Q: What does rev-vdW-DF2 give for the (010) surface of RuBiAs in P21/c (9.7 Å film)?
A: The density of states within about 0.2 eV of the Fermi level is 0.472 states/eV per atom.

Task: estimate the r2SCAN result for orthorhombic Au₃SiBi in #31.
Answer: colour CIELAB (L*) 83, colour CIELAB (a*) 0.00, colour CIELAB (b*) -1 and colour CIELAB (C*) 1